Simulation summary

Q: What does DFT-r2SCAN give for La3CoIn (C2/m)?
A: The energy above the convex hull is 93 meV per atom, the cohesive energy (E_coh) is 4.03 eV atom⁻¹, the total density of states (TDOS) at EF is 0.75 per eV per atom, the bare linear specific-heat coefficient γb is 8.90 mJ/(mol K²) and the volumetric mass density is 6.51 g cm⁻³.

Task: estimate the DFT-r2SCAN result for Pd2Mg2La3Si4 (Immm, no. 71).
Answer: energy above the convex hull 18 meV per atom, cohesive energy (E_coh) 4.65 eV atom⁻¹, total density of states (TDOS) at EF 0.43 per eV per atom, bare linear specific-heat coefficient γb 11.2 mJ/(mol K²) and volumetric mass density 5.41 g cm⁻³

Task: estimate the r²SCAN+rVV10 result for HfPu3Rb4Se8 (R-3m, no. 166).
Answer: energy above the convex hull 10 meV per atom, cohesive energy (E_coh) 4.41 eV atom⁻¹, total density of states (TDOS) at EF 0.52 per eV per atom, bare linear specific-heat coefficient γb 19.7 mJ/(mol K²), volumetric mass density 6.40 g cm⁻³ and ΔHf (incl. SOC) -1.711 eV atom⁻¹

Task: estimate the DFT-r2SCAN result for PdMoHf2 (Fm-3m, no. 225).
Answer: energy above the convex hull 46 meV per atom, cohesive energy (E_coh) 6.02 eV atom⁻¹, total density of states (TDOS) at EF 0.39 per eV per atom, bare linear specific-heat coefficient γb 3.68 mJ/(mol K²), volumetric mass density 13.02 g cm⁻³ and ΔHf (incl. SOC) -0.412 eV atom⁻¹